We ran r²SCAN on Zr<sub>4</sub>NiRu (I422, tetragonal) and found that its (ρλ)_max (worst transport axis) is 14.4 ×10⁻¹⁶ Ω m².

When a La-on-In antisite (La<sub>In</sub>) in La<sub>3</sub>InO<sub>6</sub> (Cmc2<sub>1</sub>, orthorhombic) is calculated with r²SCAN with HSE06 band edges (remark: further charges may be stable), the number of unpaired electrons per defect of charge +1 is 1, the number of unpaired electrons per defect of charge 0 is 0.00 and the number of unpaired electrons per defect of charge -2 is 0.00.

When breyite (calcium metasilicate) (P-1, triclinic) is calculated with derived from diffusion Monte Carlo on cohesion (with LDA's fixed nodes) and from the RPA on formation and cohesion (on r²SCAN's orbitals), the cohesive energy missed by the RPA is 0.31 eV atom⁻¹.

When tungsten trioxide (P2<sub>1</sub>2<sub>1</sub>2<sub>1</sub>, orthorhombic) (T/K = 300) is calculated with r²SCAN, the lattice thermal conductivity along the a axis within a single 100 nm grain is 6.7 W/m-K, the lattice thermal conductivity along the b axis within a single 100 nm grain is 8.1 W/m-K and the lattice thermal conductivity along the c axis within a single 100 nm grain is 4.4 W/m-K.

We ran r²SCAN with HSE06 band edges on N incorporated on the Ge sublattice (N<sub>Ge</sub>) in Ge<sub>7</sub>Si<sub>25</sub> (P1, triclinic) (site at 0.87 0.37 0.75, multiplicity 1, Wyckoff letter a) (remark: further charges may be stable) and found that its (0/−1) thermodynamic transition level above the valence band edge is 0.47 eV and its (0/−1) thermodynamic transition level below the conduction band edge is 0.59 eV.

We ran r²SCAN shifted to the HSE06 gap on CaBi<sub>7</sub>Ti<sub>6</sub>O<sub>24</sub> (P1, triclinic) and found that its long-wavelength limit of the optical refractive index n<sub>∞</sub> is 2.47, its ε<sub>∞</sub> is 6.11, its index of refraction n for 589 nm light is 2.64, its birefringence Δn at long wavelengths is 0.087, its birefringence at a wavelength of 589 nm is 0.176 and its direct-transition absorption onset at α = 1 × 10⁴ cm⁻¹ is 1.54 eV.

When a native Ta interstitial (Ta<sub>i</sub>) in bismuth tantalate (Pnna, orthorhombic) (at the chemical potential limit most favorable to the defect) is calculated with r²SCAN with HSE06 band edges (remark: further charges may be stable), the E<sub>form</sub> at the VBM (q = +5) is -9.84 eV, the E<sub>form</sub> at the VBM (q = +4) is -6.50 eV, the E<sub>form</sub> at the VBM (q = +3) is -3.68 eV and the E<sub>form</sub> at the VBM (q = +1) is 2.29 eV.

We ran r²SCAN on BaSr<sub>2</sub>Zn<sub>3</sub>O<sub>6</sub> (C2, monoclinic) (pressure: 6 GPa) and found that its cell parameter a is 9.881 angstrom, its b-axis lattice constant is 5.644 angstrom, its c is 6.378 angstrom, its theoretical density is 5.651 g/cm3, its average nearest-neighbor distance ⟨d<sub>NN</sub>⟩ is 2.031 angstrom and its shortest Zn–neighbor distance in the first coordination shell is 1.879 angstrom.

When N incorporated on the O sublattice (N<sub>O</sub>) in silver zinc phosphate (P2<sub>1</sub>/c, monoclinic) (crystallographic site 4e, x/a = 0.48, y/b = 0.54, z/c = 0.72) is calculated with r²SCAN with HSE06 band edges, the zero-phonon line energy E<sub>ZPL</sub> for capture of a hole by the defect with charge -1 is 2.03 eV.

We ran r²SCAN shifted to the HSE06 gap on Cs3Y3PuO8 (R-3m) and found that its ordinary refractive index at 589 nm is 1.87 and its refractive index along the c axis at 589 nm is 1.78.

When ScAlSe₃ (Pnma, No. 62) is calculated with r²SCAN+rVV10, the one-dimensional rms displacement of Sc atoms at 298 K is 0.106 angstrom, the one-dimensional rms displacement of Al atoms at 298 K is 0.110 angstrom and the one-dimensional rms displacement of Se atoms at 298 K is 0.106 angstrom.

We ran r²SCAN on a-Ta<sub>2</sub>O<sub>5</sub>-La<sub>2</sub>O<sub>3</sub> (molar ratio 79:21) (remark: a learned potential made the glass) and found that its DC dielectric constant is 19.153.